DFT results

tetragonal GeO2(100) covered by cubic TiC(100) by r2SCAN+rVV10 with HSE06 band edges (remark: this method failed a lab check: a barrier's change between two metals on one substrate) => electron Schottky barrier 1.09 eV, hole Schottky barrier 2.66 eV